Calculated properties

formula, space group, method, result
BaIr4Ge6, I-42m, SevenNet-0 (machine-learned potential), conventional cell volume 423.0 Å³; number of atoms in the cell 22; volume per atom 19.23 Å³
CeLu3N4, "Pm-3m, no. 221", GGA-PBE, unit-cell volume (Z = 1) 113.2 Å³; volume per atom 14.15 Å³